Task: estimate the r2SCAN result for interstitial N in Ti3AlC4 (space group Pm-3m).
Answer: difference in total cell magnetic moment (with minus without one interstitial N atom) 0.00 Bohr magnetons